Computed values

formula, symmetry, functional, result
MgHf2C, R-3m, optB88-vdW, "unit cell volume (hexagonal axes, 12 atoms) 215.9 Å³"
ordered Cd0.5Zn0.5SiAs2, #17, HSE06 hybrid DFT, unit cell volume (32 atoms) 730.6 Å³; volume per atom 22.83 Å³